First-principles data

alpha-quartz SiO2 (P3221), Cu interstitial next to a C dopant on a Si site / HSE (remark: the host may rearrange around C_Si–Cu_i(-1); C_Si–Cu_i(-2) can rearrange into a lower defect; the host may rearrange around C_Si–Cu_i(-2); some electrons of C_Si–Cu_i(-2) may be the host's own; C_Si–Cu_i can rearrange into a lower defect) / E(-/2-) - E_VBM: 7.56 eV / E_CBM - E(-/2-): 0.22 eV
Al3 C3 Tm1 (P63/mmc), missing C atom, 4f site at (1/3, 2/3, 0.09) / DD-RSH-CAM (remark: further charges may be stable; 4f levels left out) / E(2+/+) - E_VBM: 0.64 eV / E_CBM - E(2+/+): 0.00 eV / E(+/0) - E_VBM: 0.64 eV / E_CBM - E(+/0): 0.00 eV
chalcopyrite AgGaSe2 (I-42d), Tm dopant on an Ag site / HSE (remark: further charges may be stable; 4f levels left out) / E(2+/+) - E_VBM: 1.38 eV / E_CBM - E(2+/+): 0.06 eV / E(+/0) - E_VBM: 1.42 eV / E_CBM - E(+/0): 0.01 eV
B2 S6 Sr3 (C2/c), Sr self-interstitial / HSE (remark: further charges may be stable) / E(2+/+) - E_VBM: 2.14 eV / E_CBM - E(2+/+): 1.16 eV / E(+/0) - E_VBM: 2.68 eV / E_CBM - E(+/0): 0.62 eV
F1 O3 Ta1 Zn1 (P-1), O antisite on the F site / r2SCAN with HSE06 band edges (remark: further charges may be stable) / E(0/-) - E_VBM: 1.63 eV / E_CBM - E(0/-): 4.35 eV
Ge1 Rb2 S3 (C2/m), Cl dopant on a S site, on the 4i (0.39, 0, 0.59) site / r2SCAN+rVV10 with HSE06 band edges / E(+/0) - E_VBM: 2.08 eV / E_CBM - E(+/0): 1.31 eV / E(0/-) - E_VBM: 2.18 eV / E_CBM - E(0/-): 1.21 eV
Ge1 O3 Sr1 (P-1), Li dopant on a Sr site, on the 2i (0.42, 0.84, 0.99) site / DD-RSH-CAM (remark: further charges may be stable) / E(0/-) - E_VBM: 2.62 eV / E_CBM - E(0/-): 4.82 eV
amorphous O0.6364La0.1818Hf0.1818, Zr dopant on a Hf site, average over sites / r²SCAN (remark: the same calculation in HSE06 failed its lab check; a learned potential made the glass) / E(+/0) - E_VBM: 0.13 eV / E(0/-) - E_VBM: 3.99 eV
Al2 Cu2 S1 Se3 (C2), N dopant on a S site / HSE (remark: further charges may be stable) / E(0/-) - E_VBM: 0.39 eV / E_CBM - E(0/-): 2.07 eV
As2 Rh1 (P21/c), O dopant on an As site, Wyckoff position 4e at (0.16, 0.13, 0.82) / HSE (remark: further charges may be stable) / E(+/-) - E_VBM: 0.17 eV / E_CBM - E(+/-): 0.55 eV
LaBi3Te6 (P21/m), Te vacancy, site 2e at 0.12 0.25 0.48 / HSE (remark: further charges may be stable) / E(2+/0) - E_VBM: 0.54 eV / E_CBM - E(2+/0): 0.59 eV
stibnite Sb2S3 (Pnma), Cr on Sb's site, site 4c at 0.35 0.25 0.96 / r2SCAN+rVV10 with HSE06 band edges / E(0/-) - E_VBM: 1.37 eV / E_CBM - E(0/-): 0.45 eV
ordered Hf0.5Zr0.5O2 (Pc), Mg dopant on a Hf site next to an Al dopant on a Zr site, ordered mixed crystal / HSE (remark: the host may rearrange around Al_Zr–Mg_Hf(0); the host may rearrange around Al_Zr–Mg_Hf(-1); Al_Zr–Mg_Hf can rearrange into a lower defect) / E(0/-) - E_VBM: 1.45 eV / E_CBM - E(0/-): 4.13 eV
H1 K1 O8 P2 Zr1 (P2/c), Cl dopant on an O site, Wyckoff site 4g, x = 0.25, y = 0.29, z = 0.21 / r2SCAN with HSE06 band edges / E(+/-) - E_VBM: 4.39 eV / E_CBM - E(+/-): 1.79 eV
B6 Ca1 Hf1 O18 Sr6 (R-3), Si dopant on a B site / HSE / E(+/-) - E_VBM: 4.80 eV / E_CBM - E(+/-): 1.67 eV
orthorhombic BaTiO3, Al dopant on a Ti site / HSE (remark: By its imaginary polar vibration the perfect crystal would distort at 0 K, and these numbers are for the undistorted form) / E(+/-) - E_VBM: 0.92 eV / E_CBM - E(+/-): 3.01 eV
4H-SiC, missing C atom next to a Mg dopant on a Si site / r²SCAN (remark: at or just beyond a band edge in HSE06) / E(2+/+) - E_VBM: -0.31 eV
Bi1 In1 S3 (Pnma), In antisite on the Bi site / r2SCAN+rVV10 with HSE06 band edges (remark: further charges may be stable) / E(2+/0) - E_VBM: 0.09 eV / E_CBM - E(2+/0): 2.08 eV / E(0/-) - E_VBM: 2.04 eV / E_CBM - E(0/-): 0.14 eV / E(-/2-) - E_VBM: 2.11 eV / E_CBM - E(-/2-): 0.06 eV
Ag1 Sc1 Se2 (P-3m1), Sc self-interstitial / r2SCAN with HSE06 band edges (remark: further charges may be stable) / E(3+/2+) - E_VBM: 1.38 eV / E_CBM - E(3+/2+): 0.14 eV / E(2+/+) - E_VBM: 1.46 eV / E_CBM - E(2+/+): 0.06 eV / E(+/0) - E_VBM: 1.50 eV / E_CBM - E(+/0): 0.02 eV
amorphous ZnSnO3, interstitial Cu, mean over sites / r²SCAN (remark: the same calculation in HSE06 failed its lab check; a learned potential made the glass) / E(3+/2+) - E_VBM: -0.06 eV / E(2+/+) - E_VBM: 1.16 eV
Ga1 N4 P1 Zn2 (I-4), Al dopant on a Zn site, 2a (0, 0, 0) / HSE / E(+/0) - E_VBM: 3.84 eV / E_CBM - E(+/0): 0.04 eV
cubic Y2O3, yttrium–oxygen divacancy / HSE (remark: the host may rearrange around v_O–v_Y(+2)) / E(2+/-) - E_VBM: 1.37 eV / E_CBM - E(2+/-): 4.29 eV
Ag1 As1 O6 Te1 (P-31c), N dopant on an O site / DD-RSH-CAM / E(0/-) - E_VBM: 2.21 eV / E_CBM - E(0/-): 1.61 eV
β-K2SO4-type Ba2SiO4, missing O atom, multiplicity 4, Wyckoff letter c, fractional position 0.49, 0.25, 0.58 / HSE (remark: further charges may be stable; From another starting structure this defect rearranged the whole cell, so a lower form exists, its energies are upper limits, and its levels may be wrong) / E(0/-) - E_VBM: 5.99 eV / E_CBM - E(0/-): 0.43 eV / E(-/2-) - E_VBM: 6.01 eV / E_CBM - E(-/2-): 0.41 eV